Simulation summary

Q: What does r2SCAN+SOC give for La3Y3Hg3Mg2Al in Imm2, #44?
A: The electronic DOS in a window of about ±0.4 eV centered on the Fermi energy is 0.805 states/eV per atom.

Task: estimate the DFT-LDA result for Cs3NaO8 in C2/m.
Answer: electronic DOS in a window of about ±0.4 eV centered on the Fermi energy 1.265 states/eV per atom

Task: estimate the DFT (PBEsol) result for Ga substituting for Al (GaAl) (9-fold site) in PdAl3 in Pnma, #62 (1 of 24 replaced).
Answer: electronic DOS in a window of about ±0.4 eV centered on the Fermi energy 0.279 states/eV per atom

Q: What does vdW-DF2 give for Hf substituting for Zr (HfZr) (13-fold site) in Co2Zr3Si4 in C2/m, #12 (1 of 9 replaced)?
A: The electronic DOS in a window of about ±0.4 eV centered on the Fermi energy is 0.647 states/eV per atom.

Task: estimate the DFT-LDA result for In4Ga3As2Sb5 in P1, #1.
Answer: electronic DOS in a window of about ±0.4 eV centered on the Fermi energy 0.516 states/eV per atom

Q: What does r2SCAN+SOC give for Ga substituting for Si in TaVSi in Pnma (1 in 8)?
A: The electronic DOS in a window of about ±0.4 eV centered on the Fermi energy is 0.380 states/eV per atom.

Task: estimate the r2SCAN+SOC result for the neutral Si self-interstitial (Si_i) in ordered YIr2Ge0.5Si1.5 in P-4m2, #115 (30-atom supercell).
Answer: electronic DOS in a window of about ±0.4 eV centered on the Fermi energy 0.369 states/eV per atom

Task: estimate the r2SCAN+D3(BJ)-ATM result for Sc3Ti3Ru2Al4 in I4/mmm, #139.
Answer: electronic DOS in a window of about ±0.4 eV centered on the Fermi energy 0.718 states/eV per atom and enthalpy of mixing ΔH_mix from the P4/mmm end members Sc3RuAl2 and Ti3RuAl2 25.76 meV per atom

Q: What does DFT-LDA give for HfCoGe in Pnma, #62?
A: The electronic DOS in a window of about ±0.4 eV centered on the Fermi energy is 0.696 states/eV per atom.

Task: estimate the r2SCAN+D3(BJ)-ATM result for Sb substituting for P (SbP) in Rh4SiP in R-3m, #166 (1 of 4 replaced).
Answer: electronic DOS in a window of about ±0.4 eV centered on the Fermi energy 0.513 states/eV per atom

Task: estimate the r2SCAN+rVV10 result for MgSc2Br6 in C2/m, #12.
Answer: electronic DOS in a window of about ±0.4 eV centered on the Fermi energy 0.492 states/eV per atom

Q: What does HSEsol give for In substituting for Sn (InSn) (6-fold site) in LaRuSn3 in I4mm, #107 (1 of 15 replaced)?
A: The electronic DOS in a window of about ±0.4 eV centered on the Fermi energy is 0.332 states/eV per atom.

Task: estimate the WC result for ordered Sr0.5Ca1.5Ag3In in R3m, #160.
Answer: electronic DOS in a window of about ±0.4 eV centered on the Fermi energy 0.499 states/eV per atom

Task: estimate the hybrid DFT (HSE06) result for WReSSe3 in Pmn21, #31.
Answer: electronic DOS in a window of about ±0.4 eV centered on the Fermi energy 0.301 states/eV per atom

Task: estimate the AM05 result for Pb substituting for Tl (site 2 of 2) in AuTlSb in Pna21 (1 in 8).
Answer: electronic DOS in a window of about ±0.4 eV centered on the Fermi energy 0.332 states/eV per atom

Q: What does r2SCAN+rVV10 give for a neutral Nb vacancy (site 1 of 2) in Nb2WSe2Te4 in P3m1 (36-atom cell)?
A: The electronic DOS in a window of about ±0.4 eV centered on the Fermi energy is 0.448 states/eV per atom.

Task: estimate the DFT-LDA result for PtSn2Ta2S10 in P-3m1, #164 (keeping the PtSn2V2S10 lattice).
Answer: electronic DOS in a window of about ±0.4 eV centered on the Fermi energy 0.248 states/eV per atom

Task: estimate the AM05 result for Sc3Pt2Al in Immm, #71.
Answer: electronic DOS in a window of about ±0.4 eV centered on the Fermi energy 0.636 states/eV per atom

Q: What does DFT (r2SCAN) give for Pd substituting for Cu in YbCuSb in P63/mmc (1 in 8) (remark: doubtful: the average over energy may be far from the value at the Fermi level itself, and can even change the other way)?
A: The electronic DOS in a window of about ±0.4 eV centered on the Fermi energy is 4.980 states/eV per atom.

Task: estimate the MN15-L result for Ti4PtS5Se5 in P3m1.
Answer: electronic DOS in a window of about ±0.4 eV centered on the Fermi energy 0.212 states/eV per atom

Q: What does DFT (r2SCAN) give for Ga substituting for Au (GaAu) in CaPd2Au4 in I4/mmm, #139 (1 of 16 replaced)?
A: The electronic DOS in a window of about ±0.4 eV centered on the Fermi energy is 0.316 states/eV per atom.

Task: estimate the DFT (PBEsol) result for HfIr6Sn in Cmmm, #65 (ordered Cmmm structure).
Answer: electronic DOS in a window of about ±0.4 eV centered on the Fermi energy 0.781 states/eV per atom and ΔE relative to the P4/mmm configuration 23.36 meV per atom

Task: estimate the DFT (r2SCAN) result for Mn3FeRu12 in Im-3m, #229 (remark: doubtful).
Answer: electronic DOS in a window of about ±0.4 eV centered on the Fermi energy 0.906 states/eV per atom, spin polarization ratio near the Fermi energy 0.19 % and maximum site-projected spin moment 2.921 Bohr magnetons

Task: estimate the OFR2 result for Ba2CaBiO6 in R-3, #148.
Answer: electronic DOS in a window of about ±0.4 eV centered on the Fermi energy 0.845 states/eV per atom

Task: estimate the BEEF-vdW result for W2MoCrN4 in P-62m, #189.
Answer: electronic DOS in a window of about ±0.4 eV centered on the Fermi energy 0.512 states/eV per atom, spin polarization ratio near the Fermi energy 26.17 % and maximum site-projected spin moment 1.220 Bohr magnetons

Task: estimate the DFT (r2SCAN) result for Ru substituting for Ir (next to 6 Ir, 4 Mg and 4 Zr) in MgZr2Ir3 in P4/mmm (1 in 12).
Answer: electronic DOS in a window of about ±0.4 eV centered on the Fermi energy 0.450 states/eV per atom

Task: estimate the r2SCAN+SOC result for Bi substituting for Se (BiSe) (site 1 of 2) in 3R-niobium diselenide (1 of 32 replaced) (remark: doubtful: the cells may differ in a second way, such as a distortion that only some of them made, so their differences needn't come from the stated change).
Answer: electronic DOS in a window of about ±0.4 eV centered on the Fermi energy 0.597 states/eV per atom

Q: What does DFT (r2SCAN) give for Al substituting for Ge (AlGe) (site 1 of 3) in RhGe4 in P3121, #152 (1 of 24 replaced)?
A: The electronic DOS in a window of about ±0.4 eV centered on the Fermi energy is 0.237 states/eV per atom.

Q: What does HSE12s give for Mg2GdPd in I4/mmm?
A: The electronic DOS in a window of about ±0.4 eV centered on the Fermi energy is 0.452 states/eV per atom, the ω_max(Γ) of the simulation cell is 256.1 cm^-1 and the maximum site-projected spin moment is 7.464 Bohr magnetons.

Task: estimate the DFT (PBEsol) result for a neutral Ir monovacancy (VIr) (site 1 of 2) in Mo12Ir2PtAl in Pmm2, #25 (32-atom supercell).
Answer: electronic DOS in a window of about ±0.4 eV centered on the Fermi energy 0.859 states/eV per atom

Task: estimate the optB86b-vdW result for fcc silver.
Answer: electronic DOS in a window of about ±0.4 eV centered on the Fermi energy 0.266 states/eV per atom, Drude plasma energy ħω_p averaged over directions 9.155 eV and ⟨ρλ⟩ (orientational average) 8.453 10⁻¹⁶ Ω m²
As measured, it has a plasma energy of 9.2 eV (Drude fit with constant interband permittivity).

Task: estimate the revTPSS result for CsCl-type ScPt.
Answer: electronic DOS in a window of about ±0.4 eV centered on the Fermi energy 0.625 states/eV per atom